Simulation summary

When K2Zr2SnO7 (space group Pnma) is calculated with r2SCAN, the volume of the conventional unit cell (Z = 4) is 696.5 Å³. When InGa2P3 (space group I-4m2) is calculated with PBEsol+D3, the cell volume (Z = 2) is 260.9 Å³. When VRbF$_6$ (space group R-3) is calculated with r2SCAN, the unit cell volume (hexagonal axes, 24 atoms) is 362.2 Å³. When PdCs$_2$F$_3$Br (space group Amm2) is calculated with PBEsol, the cell volume V (14 atoms) is 357.9 Å³ and the volume per atom is 25.56 Å³. When SrIBr (space group Pnma) is calculated with HSE06+D3, the cell volume is 380.8 Å³ and the number of formula units Z is 4. We ran r2SCAN-L on Pt$_2$Te (space group P6$_3$/mmc) and found that its volume of the conventional unit cell is 120.0 Å³, its number of formula units Z is 2 and its volume per atom is 20.01 Å³. We ran r2SCAN on Mn$_7$P$_4$ (space group P-6m2) and found that its cell volume V (Z = 1) is 138.2 Å³ and its volume per atom is 12.56 Å³. When Zn$_3$Hg$_4$CdTe$_8$ (space group P3m1) is calculated with r2SCAN+D4, the cell volume is 518.5 Å³, the number of formula units Z is 1 and the volume per atom is 32.41 Å³. When LaMoAsO (space group P4/nmm) is calculated with r2SCAN, the volume of the unit cell (8 atoms) is 150.2 Å³ and the volume per atom is 18.78 Å³. When Sc3HfRu4 (space group R-3m) is calculated with r2SCAN, the cell volume (hexagonal axes, Z = 3) is 393.1 Å³. When Sn$_2$HfBa$_3$O$_9$ (space group P4/mmm) is calculated with r2SCAN, the unit cell volume is 213.2 Å³, the number of atoms in the cell is 15 and the volume per atom is 14.21 Å³. We ran r2SCAN on Zn$_4$Ir$_2$Ac (space group P4$_2$/mnm) and found that its cell volume V is 248.2 Å³, its number of atoms in the cell is 14 and its volume per atom is 17.73 Å³. When WTa$_2$ (space group P4/mmm) is calculated with EAM (force field), the cell volume is 102.9 Å³, the number of atoms in the cell is 6 and the volume per atom is 17.16 Å³. We ran PBE on D022 Al$_3$Mo and found that its unit cell volume (8 atoms) is 121.4 Å³. We ran MACE-MPA-0 (machine-learned potential) on NaLiCO$_3$ (lithium sodium carbonate) (space group C2/m) and found that its volume of the unit cell is 279.3 Å³ and its number of atoms in the cell is 24. We ran LDA on GeS$_2$ (germanium disulfide) (space group Pna2$_1$) and found that its volume of the unit cell is 261.3 Å³, its number of formula units Z is 4 and its volume per atom is 21.78 Å³. When AgBa$_2$Sb (space group R3m) is calculated with r2SCAN, the cell volume (hexagonal axes) is 534.6 Å³ and the number of atoms in the cell is 12. When Ir$_5$RhTi$_2$ (space group Pbam) is calculated with r2SCAN, the cell volume is 227.5 Å³ and the number of atoms in the cell is 16. We ran WC on Pb$_2$ZnMgAs$_4$ (space group I-4) and found that its unit cell volume is 441.8 Å³, its number of formula units Z is 2 and its volume per atom is 27.61 Å³. When RhNaF6 (space group R-3, rhombohedral) is calculated with AM05, the unit-cell volume (hexagonal axes, 24 atoms) is 354.6 Å³. We ran PET-OMat-S (machine-learned potential) on defect chalcopyrite mercury thiogallate and found that its conventional cell volume (14 atoms) is 331.9 Å³. We ran PBE on Ni$_3$Mn$_6$Mo$_2$V (space group R-3m) and found that its unit cell volume (hexagonal axes) is 432.0 Å³ and its number of formula units Z is 3. When PuPbK$_2$S$_4$ (space group P2/m) is calculated with r2SCAN+rVV10, the unit cell volume (8 atoms) is 216.9 Å³. When KGeTaO$_5$ (space group C2/c) is calculated with r2SCAN, the conventional cell volume is 439.0 Å³ and the number of formula units Z is 4.